crystal, space group, theory, E_f [eV atom⁻¹]
LaPt5Si2, Immm, r²SCAN, -0.98
V5 Zn1, C2/m, r²SCAN, 0.01
Ca1 I6 Rb1 Sb1, P312, PBEsol, -1.22
C3H3Br2Cu2N3, P63mc, r2SCAN+rVV10, -0.10